Computed values

[r2SCAN+D3(BJ)-ATM] MgY₂Cd₄ [C2/m]: volume of the conventional unit cell (14 atoms) = 333.5 Å³
[r2SCAN+rVV10] Mg7Fe4O8(OH)10 [P-3m1]: volume of the conventional unit cell = 352.2 Å³, number of formula units Z = 1
[r2SCAN+D3(BJ)] TaMoS₂Se₂ [R3m]: volume of the conventional unit cell (hexagonal axes, 18 atoms) = 355.2 Å³
[r²SCAN] Cu₃Mn₃O₈ [C2/m]: volume of the conventional unit cell = 281.4 Å³, number of formula units Z = 2
[GGA-PBEsol] WSiC₂ [P6₃mc]: volume of the conventional unit cell = 92.24 Å³, number of atoms in the cell = 8, volume per atom = 11.53 Å³
[optPBE-vdW] In₃GaSb₄ [Amm2]: volume of the conventional unit cell = 597.1 Å³, number of formula units Z = 2
[GFN1-xTB (tight binding)] Rh₇Al [Fm3̄m]: volume of the conventional unit cell = 432.4 Å³, number of formula units Z = 4
[r²SCAN] SC16 gallium arsenide: volume of the conventional unit cell = 337.4 Å³, number of formula units Z = 8, volume per atom = 21.08 Å³
[r2SCAN+U] TlNbWO₆ [F4̄3m]: volume of the conventional unit cell (36 atoms) = 487.4 Å³
[GGA-PBEsol] Pb₅Se₄Te [R3m]: volume of the conventional unit cell (hexagonal axes, 30 atoms) = 1133 Å³
[r²SCAN] Ba₃ZnO [Pm3̄m]: volume of the conventional unit cell (5 atoms) = 162.6 Å³
[GFN1-xTB (tight binding)] InGa₆As₅P₂ [Imm2]: volume of the conventional unit cell (Z = 2) = 662.3 Å³, volume per atom = 23.65 Å³
[r²SCAN] L12 AuCu₃: volume of the conventional unit cell = 52.19 Å³, number of atoms in the cell = 4, volume per atom = 13.05 Å³
[r²SCAN] PtPb₄ [P4/nbm]: volume of the conventional unit cell = 275.7 Å³, number of formula units Z = 2
[HSE] CaYPTe [R3m]: volume of the conventional unit cell (hexagonal axes) = 327.0 Å³, number of formula units Z = 3, volume per atom = 27.25 Å³
[PBE+D3(BJ)] InS [R3m]: volume of the conventional unit cell (hexagonal axes, 12 atoms) = 314.2 Å³